DFT (r2SCAN) run on orthorhombic Ca₂Ru₂O₇ [Ima2, No. 46] finished: mean onsite force constant of the calcium atoms = 103 N/m, mean onsite force constant of the ruthenium atoms = 509 N/m, mean onsite force constant of the oxygen atoms = 198 N/m
DFT (r2SCAN) run on monoclinic Ca₂Mg₅Si₈O₂₂F₂ [C2/m, No. 12] finished: mean onsite force constant of the calcium atoms = 133 N/m, mean onsite force constant of the magnesium atoms = 188 N/m, mean onsite force constant of the silicon atoms = 758 N/m, mean onsite force constant of the oxygen atoms = 349 N/m, mean onsite force constant of the fluorine atoms = 109 N/m
DFT (r2SCAN) run on cubic Sr₆GeO₈ [Fm3̄m, No. 225] finished: mean onsite force constant of the strontium atoms = 130 N/m, mean onsite force constant of the germanium atoms = 258 N/m, mean onsite force constant of the oxygen atoms = 121 N/m
DFT (r2SCAN) run on NiSb2 [Pnnm] finished: mean onsite force constant of the nickel atoms = 147 N/m, mean onsite force constant of the antimony atoms = 126 N/m
DFT (r2SCAN) run on hexagonal Ho(OH)₃ finished: mean onsite force constant of the holmium atoms = 244 N/m, mean onsite force constant of the oxygen atoms = 380 N/m, mean onsite force constant of the hydrogen atoms = 286 N/m
r2SCAN+rVV10 run on triclinic C₁₈H₂₀CuN₄O₆ [P1̄, No. 2] finished: mean onsite force constant of the nitrogen atoms = 619 N/m, mean onsite force constant of the hydrogen atoms = 228 N/m, mean onsite force constant of the copper atoms = 217 N/m, mean onsite force constant of the carbon atoms = 814 N/m, mean onsite force constant of the oxygen atoms = 428 N/m
DFT (r2SCAN) run on monoclinic K₄Be₃O₅ [C2/c, No. 15] finished: mean onsite force constant of the potassium atoms = 51 N/m, mean onsite force constant of the beryllium atoms = 303 N/m, mean onsite force constant of the oxygen atoms = 223 N/m
DFT (r2SCAN) run on rhombohedral In₆AsO₁₂ [R3̄, No. 148] finished: mean onsite force constant of the indium atoms = 218 N/m, mean onsite force constant of the arsenic atoms = 314 N/m, mean onsite force constant of the oxygen atoms = 190 N/m
r2SCAN+U run on suzukiite (BaVSi₂O₇) finished: mean onsite force constant of the barium atoms = 112 N/m, mean onsite force constant of the vanadium atoms = 566 N/m, mean onsite force constant of the silicon atoms = 752 N/m, mean onsite force constant of the oxygen atoms = 323 N/m
DFT (r2SCAN) run on C15b MgCu₄Sn finished: mean onsite force constant of the magnesium atoms = 66 N/m, mean onsite force constant of the copper atoms = 107 N/m, mean onsite force constant of the tin atoms = 90 N/m
DFT (r2SCAN) run on orthorhombic SrCuScS₃ [Cmcm, No. 63] finished: mean onsite force constant of the strontium atoms = 69 N/m, mean onsite force constant of the copper atoms = 79 N/m, mean onsite force constant of the scandium atoms = 116 N/m, mean onsite force constant of the sulfur atoms = 117 N/m
DFT (r2SCAN) run on Pr2Te4O11 [C2/c] finished: mean onsite force constant of the praseodymium atoms = 207 N/m, mean onsite force constant of the tellurium atoms = 474 N/m, mean onsite force constant of the oxygen atoms = 199 N/m
DFT (r2SCAN) run on orthorhombic Na₂CuAs [Cmcm, No. 63] finished: mean onsite force constant of the sodium atoms = 32 N/m, mean onsite force constant of the copper atoms = 92 N/m, mean onsite force constant of the arsenic atoms = 114 N/m
r2SCAN+rVV10 run on monoclinic Cs₂UO₂Cl₄ [C2/m, No. 12] finished: mean onsite force constant of the cesium atoms = 29 N/m, mean onsite force constant of the uranium atoms = 710 N/m, mean onsite force constant of the oxygen atoms = 249 N/m, mean onsite force constant of the chlorine atoms = 58 N/m
DFT (r2SCAN) run on orthorhombic CsPuTeO₆ [Imma, No. 74] finished: mean onsite force constant of the cesium atoms = 16 N/m, mean onsite force constant of the plutonium atoms = 507 N/m, mean onsite force constant of the tellurium atoms = 651 N/m, mean onsite force constant of the oxygen atoms = 184 N/m
DFT (r2SCAN) run on tetragonal Ca₃MgS₄ [P4/mmm, No. 123] finished: mean onsite force constant of the calcium atoms = 101 N/m, mean onsite force constant of the magnesium atoms = 41 N/m, mean onsite force constant of the sulfur atoms = 96 N/m
DFT (r2SCAN) run on monoclinic Ca₅Si₂N₆ [C2/c, No. 15] finished: mean onsite force constant of the calcium atoms = 128 N/m, mean onsite force constant of the silicon atoms = 532 N/m, mean onsite force constant of the nitrogen atoms = 245 N/m
DFT (r2SCAN) run on LaBO3 [Pnma] finished: mean onsite force constant of the lanthanum atoms = 181 N/m, mean onsite force constant of the boron atoms = 635 N/m, mean onsite force constant of the oxygen atoms = 299 N/m
DFT (r2SCAN) run on monoclinic Ca₂HfZrO₆ [P2₁/c, No. 14] finished: mean onsite force constant of the calcium atoms = 120 N/m, mean onsite force constant of the hafnium atoms = 373 N/m, mean onsite force constant of the zirconium atoms = 361 N/m, mean onsite force constant of the oxygen atoms = 182 N/m
DFT (r2SCAN) run on tetragonal Nb₂NiRuSn₂ [I4̄2d, No. 122] finished: mean onsite force constant of the niobium atoms = 194 N/m, mean onsite force constant of the nickel atoms = 163 N/m, mean onsite force constant of the ruthenium atoms = 254 N/m, mean onsite force constant of the tin atoms = 186 N/m
DFT (r2SCAN) run on trigonal AgIrAsO₆ [P3̄1c, No. 163] finished: mean onsite force constant of the silver atoms = 87 N/m, mean onsite force constant of the iridium atoms = 680 N/m, mean onsite force constant of the arsenic atoms = 387 N/m, mean onsite force constant of the oxygen atoms = 223 N/m
r2SCAN+rVV10 run on cubic Ba₄As₂Se [Fd3̄m, No. 227] finished: mean onsite force constant of the barium atoms = 63 N/m, mean onsite force constant of the arsenic atoms = 67 N/m, mean onsite force constant of the selenium atoms = 48 N/m
DFT (r2SCAN) run on La3Bi5O12 [I-43m] finished: mean onsite force constant of the lanthanum atoms = 184 N/m, mean onsite force constant of the bismuth atoms = 267 N/m, mean onsite force constant of the oxygen atoms = 146 N/m
DFT (r2SCAN) run on monoclinic CsInP₂O₇ [P2₁/c, No. 14] finished: mean onsite force constant of the cesium atoms = 40 N/m, mean onsite force constant of the indium atoms = 282 N/m, mean onsite force constant of the phosphorus atoms = 1024 N/m, mean onsite force constant of the oxygen atoms = 360 N/m
DFT (r2SCAN) run on NaBa4Sb3O12 [Im-3m] finished: mean onsite force constant of the sodium atoms = 90 N/m, mean onsite force constant of the barium atoms = 102 N/m, mean onsite force constant of the antimony atoms = 551 N/m, mean onsite force constant of the oxygen atoms = 178 N/m
r2SCAN+rVV10 run on BaGa2Te2Se2 [Cccm] finished: mean onsite force constant of the barium atoms = 57 N/m, mean onsite force constant of the gallium atoms = 141 N/m, mean onsite force constant of the tellurium atoms = 103 N/m, mean onsite force constant of the selenium atoms = 103 N/m
DFT (r2SCAN) run on orthorhombic Sr₂BN₂F [Pnma, No. 62] finished: mean onsite force constant of the strontium atoms = 113 N/m, mean onsite force constant of the boron atoms = 586 N/m, mean onsite force constant of the nitrogen atoms = 339 N/m, mean onsite force constant of the fluorine atoms = 69 N/m
r2SCAN+U run on rhombohedral Cs₄CdNi₃F₁₂ [R3̄m, No. 166] finished: mean onsite force constant of the cesium atoms = 45 N/m, mean onsite force constant of the cadmium atoms = 155 N/m, mean onsite force constant of the nickel atoms = 229 N/m, mean onsite force constant of the fluorine atoms = 87 N/m
r2SCAN+rVV10 run on orthorhombic Ba₃PtSe₂ [Immm, No. 71] finished: mean onsite force constant of the barium atoms = 64 N/m, mean onsite force constant of the platinum atoms = 39 N/m, mean onsite force constant of the selenium atoms = 62 N/m
DFT (r2SCAN) run on monoclinic EuAl₃(BO₃)₄ [C2, No. 5] finished: mean onsite force constant of the europium atoms = 213 N/m, mean onsite force constant of the aluminum atoms = 306 N/m, mean onsite force constant of the boron atoms = 631 N/m, mean onsite force constant of the oxygen atoms = 373 N/m
r2SCAN+rVV10 run on orthorhombic Ba₃CaS₄ [Cmmm, No. 65] finished: mean onsite force constant of the barium atoms = 83 N/m, mean onsite force constant of the calcium atoms = 53 N/m, mean onsite force constant of the sulfur atoms = 67 N/m
r2SCAN+U run on triclinic MnFeTi₂O₆ [P1, No. 1] finished: mean onsite force constant of the manganese atoms = 137 N/m, mean onsite force constant of the iron atoms = 145 N/m, mean onsite force constant of the titanium atoms = 366 N/m, mean onsite force constant of the oxygen atoms = 198 N/m